First-principles data

At the r2SCAN level, Ca₅Ge₅Si₂ (C2/m, monoclinic) shows an absorption cross section per unit volume of a small sphere in water from 400 to 700 nm of 15 μm²/μm³ and an absorption cross section per unit volume of a small sphere in water from 700 to 1350 nm of 6.9 μm²/μm³.
At the r2SCAN level, Co₂TmGe₂ (I4/mmm, tetragonal) shows an absorption cross section per unit volume of a small sphere in water from 400 to 700 nm of 17 μm²/μm³ and an absorption cross section per unit volume of a small sphere in water from 700 to 1350 nm of 6.3 μm²/μm³.
According to r2SCAN, LaAu9In2 (R-3m) has an absorption cross section per unit volume of a small sphere in water from 400 to 700 nm of 20 μm²/μm³ and an absorption cross section per unit volume of a small sphere in water from 700 to 1350 nm of 4.8 μm²/μm³.
At the r2SCAN level, La2ScMg (P4/mmm) shows an absorption cross section per unit volume of a small sphere in water from 400 to 700 nm of 17 μm²/μm³ and an absorption cross section per unit volume of a small sphere in water from 700 to 1350 nm of 4.9 μm²/μm³.
At the r2SCAN level, Sr3AgAl4 (Pmmn) shows an absorption cross section per unit volume of a small sphere in water from 400 to 700 nm of 19 μm²/μm³ and an absorption cross section per unit volume of a small sphere in water from 700 to 1350 nm of 5.5 μm²/μm³.
At the r2SCAN level, Pd4Ag4Au5 (I4/m) shows an absorption cross section per unit volume of a small sphere in water from 400 to 700 nm of 22 μm²/μm³ and an absorption cross section per unit volume of a small sphere in water from 700 to 1350 nm of 4.7 μm²/μm³.
At the r2SCAN level, InCu₂Mg (P6₃/mmc, hexagonal) shows an absorption cross section per unit volume of a small sphere in water from 400 to 700 nm of 15 μm²/μm³ and an absorption cross section per unit volume of a small sphere in water from 700 to 1350 nm of 4.6 μm²/μm³.
At the r2SCAN level, Rh₂MnW (P4/mmm, tetragonal) shows an absorption cross section per unit volume of a small sphere in water from 400 to 700 nm of 7.5 μm²/μm³ and an absorption cross section per unit volume of a small sphere in water from 700 to 1350 nm of 3.6 μm²/μm³.